DFT results

## amorphous Al52Si48 oxynitride with 24% N
r²SCAN+rVV10 results
remark: a learned potential made the glass
ρ: 2.847 g/cm3
Young's modulus: 138.924 GPa
average cation CN: 4.184
average bond distance: 1.750 Å
formation energy: -2.569 eV per atom

## o'-P2O5 in Pnma, C on O's site, site 8d at 0.13 0.0 0.29, in the growth that favours it most
r²SCAN+rVV10 with HSE06 band edges results
E<sub>f</sub>(q = +2, E<sub>F</sub> = E<sub>VBM</sub>): 0.36 eV
E<sub>f</sub>(q = +1, E<sub>F</sub> = E<sub>VBM</sub>): 0.98 eV
E<sub>f</sub>(q = 0, E<sub>F</sub> = E<sub>VBM</sub>): 3.93 eV
E<sub>f</sub>(q = -1, E<sub>F</sub> = E<sub>VBM</sub>): 8.39 eV
E<sub>f</sub>(q = -2, E<sub>F</sub> = E<sub>VBM</sub>): 13.43 eV

## B4As3P in Pmn21, (110) surface
r2SCAN results
surface formation energy: 1.3 J/m²

## Y<sub>3</sub>Au<sub>3</sub>Sb<sub>4</sub> in I-43d, antimony-site tin (SnSb), in the growth that favours it most
r²SCAN with HSE06 band edges results
remark: further charges may be stable
E<sub>f</sub>(q = +2, E<sub>F</sub> = E<sub>VBM</sub>): 0.36 eV
E<sub>f</sub>(q = +1, E<sub>F</sub> = E<sub>VBM</sub>): 0.55 eV
E<sub>f</sub>(q = 0, E<sub>F</sub> = E<sub>VBM</sub>): 0.69 eV
E<sub>f</sub>(q = -1, E<sub>F</sub> = E<sub>VBM</sub>): 0.88 eV

## VNi<sub>2</sub>Al in P4/mmm, neutral antisite vanadium on the nickel sublattice, 32-atom cell, from the pure elements
HSE06 results
remark: doubtful: it includes the strain energy of another functional's geometry
E<sub>f</sub>: 0.6 eV

## SrMg4Ir2 in P42/mnm
r2SCAN results
density of states at the Fermi level: 0.37 per eV per atom

## CsTl<sub>2</sub>Sc<sub>3</sub>F<sub>12</sub> in R-3m
r²SCAN + spin-orbit coupling results
magnitude of the valence-band spin splitting: 0.00 meV
spin-splitting coefficient α<sub>VB</sub>: 0.00 eV Å
SOC-induced conduction-band spin splitting: 0.00 meV
conduction-band spin-splitting constant α: 0.00 eV Å

## Ba<sub>3</sub>AsP in P2<sub>1</sub>/c
r²SCAN+rVV10 results
E_above_hull: 45 meV atom⁻¹
E<sub>coh</sub>: 3.92 eV per atom
mass density: 4.63 g/cm3

## Ru<sub>4</sub>Ir<sub>5</sub>Zn in P4/mmm
r2SCAN results
G-modulus: 187 GPa
Young's modulus: 467 GPa
Poisson ratio: 0.25
mass density: 17.1 g/cm3
bulk modulus: 313 GPa
Ranganathan–Ostoja-Starzewski anisotropy index: 0.19

## Sr-åkermanite (Sr<sub>2</sub>MgSi<sub>2</sub>O<sub>7</sub>), neutral silicon-site vacancy (VSi), Si-rich
r2SCAN results
ΔM<sub>tot</sub>: 0.0 Bohr magnetons

## ordered Sr<sub>0.5</sub>Ca<sub>0.5</sub>Se in P4/nmm, selenium-site vacancy (VSe), site 2c at 0.25 0.25 0.38
r²SCAN+rVV10 with HSE06 band edges results
remark: further charges may be stable
(2+/+) double donor level above the valence band: 1.45 eV
(2+/+) double donor level below the conduction band: 1.55 eV
(+/0) donor level above the valence band: 2.49 eV
donor ionization energy (+/0): 0.50 eV

## Pt<sub>4</sub>AlSi<sub>3</sub>(100) surface in Pm, outermost layer a half-occupied layer of Si, subsurface Si and 2 Pt
r2SCAN results
work function: 5.0 eV

## K<sub>3</sub>La<sub>2</sub>HoTe<sub>6</sub> in C2/m
r²SCAN+rVV10 results
EFG V<sub>zz</sub> (La): 1.89 ×10²¹ V/m²
quadrupole asymmetry parameter for lanthanum: 0.01
La quadrupolar coupling constant C<sub>Q</sub> (absolute value): 9.40 MHz
maximum lanthanum nuclear quadrupole resonance (NQR) frequency: 2.01 MHz

## NdVO4 in I41/amd
rev-vdW-DF2 results
ΔE<sub>f</sub>: -3.2 eV per atom

## Y<sub>3</sub>(BO<sub>3</sub>)S<sub>3</sub> in P-1, at 300 K
r2SCAN results
cubic anharmonic force as a percentage of the harmonic force at classical thermal displacements: 14
% of heat-carrying phonon scattering from 4ph processes: 6
100 × κ<sub>C</sub>/(κ<sub>P</sub> + κ<sub>C</sub>): 11

## Pd<sub>2</sub>In<sub>3</sub> in P-3m1, -0.8% biaxial strain in the (0001) plane
TM results
remark: doubtful: the k-mesh, or the interpolation on it, may be too coarse
strain energy: 1.469 meV atom⁻¹
half-trace of the in-plane stress tensor (compression negative): -1.618 GPa